First-principles data

compound; space group; functional; result
BaMn2FeSi2O9; C2; r²SCAN+U; "300 K effective density of valence-band states NV 6.6e+20 cm^-3; energy separation to the next valence band of the same spin 0.05 eV; absolute energy difference between the majority- and minority-spin VBMs 0.88 eV"
AgVP2O7; P21/c; r²SCAN+U; "300 K effective density of valence-band states NV 3.8e+20 cm^-3; energy separation to the next valence band of the same spin 0.00 eV; absolute energy difference between the majority- and minority-spin VBMs 0.98 eV"
RbCdCrBr6; P312; r²SCAN+U+rVV10; "300 K effective density of valence-band states NV 2e+21 cm^-3; energy separation to the next valence band of the same spin 0.00 eV; absolute energy difference between the majority- and minority-spin VBMs 0.01 eV"
C8H24N6NiO4; P-1; r²SCAN+rVV10; "300 K effective density of valence-band states NV 2e+20 cm^-3; energy separation to the next valence band of the same spin 0.22 eV; absolute energy difference between the majority- and minority-spin VBMs 1.26 eV"
Bi6MnSe10; R-3m; r²SCAN+rVV10; "300 K effective density of valence-band states NV 1.6e+19 cm^-3; energy separation to the next valence band of the same spin 0.00 eV; absolute energy difference between the majority- and minority-spin VBMs 0.02 eV"
KGaUBr6; P-31c; r²SCAN+U; "300 K effective density of valence-band states NV 2.7e+20 cm^-3; energy separation to the next valence band of the same spin 0.00 eV; absolute energy difference between the majority- and minority-spin VBMs 0.25 eV"
Sr4Fe3MoO12; P4/mmm; r²SCAN+U; "300 K effective density of valence-band states NV 4.9e+19 cm^-3; energy separation to the next valence band of the same spin 0.25 eV; absolute energy difference between the majority- and minority-spin VBMs 0.28 eV"
LiFe4CrO8; C2/m; r²SCAN+U; "300 K effective density of valence-band states NV 1.9e+20 cm^-3; energy separation to the next valence band of the same spin 0.10 eV; absolute energy difference between the majority- and minority-spin VBMs 0.61 eV"
C5H5CuN3O5; Pnma; r²SCAN+rVV10; "300 K effective density of valence-band states NV 1.5e+21 cm^-3; energy separation to the next valence band of the same spin 0.00 eV"
NiCr(PO4)2; P1; r²SCAN+U; "300 K effective density of valence-band states NV 3.2e+20 cm^-3; energy separation to the next valence band of the same spin 0.00 eV; absolute energy difference between the majority- and minority-spin VBMs 0.16 eV"
LiWP2O7; P21; r²SCAN+U; "300 K effective density of valence-band states NV 9.2e+20 cm^-3; energy separation to the next valence band of the same spin 0.00 eV; absolute energy difference between the majority- and minority-spin VBMs 2.27 eV"
LiMn2(P2O7)2; P1; r²SCAN+U; "300 K effective density of valence-band states NV 1.6e+20 cm^-3; energy separation to the next valence band of the same spin 0.60 eV; absolute energy difference between the majority- and minority-spin VBMs 0.79 eV"
CaScPuO6; P-31c; r²SCAN; "300 K effective density of valence-band states NV 1e+20 cm^-3; energy separation to the next valence band of the same spin 0.13 eV; absolute energy difference between the majority- and minority-spin VBMs 0.12 eV"
Co3(AsO4)2; I-4; r²SCAN+U; "300 K effective density of valence-band states NV 1e+21 cm^-3; energy separation to the next valence band of the same spin 0.00 eV; absolute energy difference between the majority- and minority-spin VBMs 0.00 eV"
MnTa2(P2O7)3; P21/c; r²SCAN+U; "300 K effective density of valence-band states NV 1.1e+21 cm^-3; energy separation to the next valence band of the same spin 0.00 eV; absolute energy difference between the majority- and minority-spin VBMs 2.26 eV"
Rb3PaPu3S8; R-3m; r²SCAN+rVV10; "300 K effective density of valence-band states NV 3.2e+20 cm^-3; energy separation to the next valence band of the same spin 0.58 eV; absolute energy difference between the majority- and minority-spin VBMs 2.45 eV"